Simulation summary

Q: What does r2SCAN + SOC give for Ni1 Pd1 Pt1 Zn1 (space group I4̄m2)?
A: The magnetic anisotropy field is 15 T, the magnetic hardness parameter is 5.13, the bound on the energy product is 17 kJ/m³ and the spin magnetisation is 0.29 T.